LiCoScF<sub>6</sub> in P-31c; r²SCAN+U; magnetic moment: 0.33 μB/atom
Ti<sub>2</sub>RhIrAs<sub>2</sub> in Pm, N on the As site, Wyckoff position 1b at (0.12, 0.5, 0.88); HSE06 hybrid DFT; transition level above valence band (0/-1): 0.75 eV; transition level below conduction band (0/-1): 0.98 eV; transition level above valence band (-1/-2): 0.97 eV; transition level below conduction band (-1/-2): 0.75 eV; transition level above valence band (-2/-3): 1.18 eV; transition level below conduction band (-2/-3): 0.54 eV
ordered HgS<sub>0.5</sub>Se<sub>0.5</sub> in I-42d; HSE06 hybrid DFT; volume: 27.6 Å³/atom
fcc Pt (111)/orthorhombic BeSiN<sub>2</sub> (010) stack, coincidence cell 3; r²SCAN+rVV10 (remark: this method failed a lab check: work of separation); work of separation: 2.70 J/m²
Y<sub>3</sub>InSe<sub>2</sub> in Immm; r²SCAN+rVV10; interband ε2 (0.5 eV): 18; interband ε2 (0.75 eV): 26; interband ε2 (1 eV): 23; interband ε2 (1.25 eV): 20; interband ε2 (1.5 eV): 14; interband ε2 (2 eV): 11
LiAgInF<sub>6</sub> in P4<sub>2</sub>nm; r²SCAN shifted to the HSE06 gap; computed onset above band gap: 0.04 eV; onset of direct absorption at 10 per μm: 3.22 eV; direct absorption at 589 nm: 0.00 per μm; efficiency of an ideal solar cell 0.5 μm thick by direct absorption: 3.5 %
aluminate sodalite Ca<sub>4</sub>Al<sub>6</sub>O<sub>12</sub>Te; r2SCAN meta-GGA; formation energy: -3.21 eV/atom
Na<sub>3</sub>TlCl<sub>4</sub> in Pmmm; r²SCAN+rVV10; electron mass (along a): 0.51 m_e; electron mass (along c): 0.58 m_e; electron mass (along b): 0.95 m_e
Ga<sub>2</sub>BN<sub>3</sub> in Imm2, at 5 GPa; DD-RSH-CAM; computed band gap: 4.77 eV
PoSe<sub>2</sub> in P-3m1, start: r²SCAN, carriers: holes; G₀W₀@r²SCAN, with spin-orbit coupling where it matters, at 300 K; density-of-states mass of the holes by G0W0: 1.24 mₑ
ordered NbW<sub>2.5</sub>Mo<sub>2.5</sub> in C2/m; r2SCAN meta-GGA; mean Bader charge (Nb): 0.78 e; mean Bader charge (W): -0.28 e; mean Bader charge (Mo): -0.03 e
YMnTeO<sub>6</sub> in C2/c; r²SCAN+U; magnetic moment: 0.00 μB/atom
La<sub>3</sub>Te<sub>2</sub>S in P-3m1; r2SCAN meta-GGA; electron phonon coupling lambda: 0.45; three lowest branches share of lambda: 29 %; superconducting temperature: 0.42 K; superconducting temperature anisotropic: 0.47 K; superconducting temperature by McMillan's formula: 0.48 K; superconducting temperature by Allen and Dynes formula: 0.49 K
Li6Br5Cl in C2/m; r2SCAN meta-GGA; mean Bader basin volume (Li): 3.9 Å³; mean Bader basin volume (Br): 36.7 Å³; mean Bader basin volume (Cl): 32.5 Å³
Cs<sub>4</sub>RbKBi<sub>2</sub> in P-62m; GGA-PBEsol; formation energy: -0.39 eV/atom
Y<sub>5</sub>CoSb<sub>2</sub> in Pnma; r²SCAN+rVV10; volume: 26.3 Å³/atom